{"formula": "In3AgCa", "sg": "I4mm", "xc": "DFT-r2SCAN", "ε2^inter(3 eV)": 14, "ε2^inter(5 eV)": 2.5}
{"formula": "GaPt3B", "sg": "R32", "xc": "DFT-r2SCAN", "ε2^inter(3 eV)": 12, "ε2^inter(5 eV)": 7.8}
{"formula": "InNi6Ti", "sg": "P4/mmm", "xc": "DFT-r2SCAN", "ε2^inter(3 eV)": 14, "ε2^inter(5 eV)": 6.4}
{"formula": "Ba3Pd4Sn2", "sg": "C2/m", "xc": "DFT-r2SCAN", "ε2^inter(3 eV)": 8.5, "ε2^inter(5 eV)": 4.5}
{"formula": "Th2CoBr2", "sg": "C2/m", "xc": "r2SCAN+rVV10", "ε2^inter(3 eV)": 8.2, "ε2^inter(5 eV)": 5.3}
{"formula": "Sc4C2TeSe", "sg": "P-6m2", "xc": "DFT-r2SCAN", "ε2^inter(0.5 eV)": 5.5, "ε2^inter(0.75 eV)": 6.9, "ε2^inter(1 eV)": 11, "ε2^inter(1.25 eV)": 6.2, "ε2^inter(1.5 eV)": 4.2, "ε2^inter(2 eV)": 8.7}
{"formula": "AgIn3Sn2S8", "sg": "R3m", "xc": "DFT-r2SCAN", "ε2^inter(3 eV)": 4.5, "ε2^inter(5 eV)": 10}
{"formula": "Y4SbTe3", "sg": "Cmmm", "xc": "r2SCAN+rVV10", "ε2^inter(3 eV)": 5.8, "ε2^inter(5 eV)": 9.5}